First-principles data

tetragonal GaTa4P in P4/mcc by r2SCAN meta-GGA → colour CIELAB (L*) 79, colour CIELAB (a*) 1, colour CIELAB (b*) 2, colour CIELAB (C*) 2
monoclinic SnAl2Ni8 in C2/m by r2SCAN meta-GGA → colour CIELAB (L*) 81, colour CIELAB (a*) -1, colour CIELAB (b*) 9, colour CIELAB (C*) 9
orthorhombic PtNi2 in Cmcm by r2SCAN meta-GGA → colour CIELAB (L*) 86, colour CIELAB (a*) 2, colour CIELAB (b*) 0.00, colour CIELAB (C*) 2
orthorhombic Al5Ag7Ca in Imm2 by r2SCAN meta-GGA → colour CIELAB (L*) 86, colour CIELAB (a*) -1, colour CIELAB (b*) 0.00, colour CIELAB (C*) 1
orthorhombic Cu2MgLa in Pmmn by r2SCAN meta-GGA → colour CIELAB (L*) 80, colour CIELAB (a*) -5, colour CIELAB (b*) 8, colour CIELAB (C*) 9
monoclinic In2AuBa2 in C2/m by r2SCAN meta-GGA → colour CIELAB (L*) 71, colour CIELAB (a*) 2, colour CIELAB (b*) -1, colour CIELAB (C*) 2
orthorhombic Rh5Ba2As4 in Fmmm by r2SCAN meta-GGA → colour CIELAB (L*) 73, colour CIELAB (a*) 1, colour CIELAB (b*) 2, colour CIELAB (C*) 2
La3Mg2Al in P-3m1 by r2SCAN meta-GGA → colour CIELAB (L*) 82, colour CIELAB (a*) -2, colour CIELAB (b*) 0.00, colour CIELAB (C*) 2